| Crystal | Symmetry | Method | Remark | Bulk over shear modulus | Longitudinal sound speed [km/s] | Transverse sound speed [km/s] | Mean sound speed [km/s] | Debye temperature [K] | Minimum lattice thermal conductivity [W/(m K)] |
|---|---|---|---|---|---|---|---|---|---|
| Y4Sc3 | I4/mmm | DFT-r2SCAN | metallic, and in good metals electrons carry most of the heat | 1.72 | 4.48 | 2.56 | 2.85 | 273 | 0.56 |
| La2Ir4GaGe3 | P-4m2 | DFT-r2SCAN | metallic, and in good metals electrons carry most of the heat | 3.29 | 4.35 | 2.02 | 2.28 | 255 | 0.66 |
| Ti4MoRh3 | I4/mmm | DFT-r2SCAN | metallic, and in good metals electrons carry most of the heat | 2.59 | 6.09 | 3.07 | 3.45 | 418 | 1.1 |
| SrMg5Ni2 | Immm | DFT-r2SCAN | metallic, and in good metals electrons carry most of the heat | 2.00 | 4.84 | 2.65 | 2.96 | 316 | 0.73 |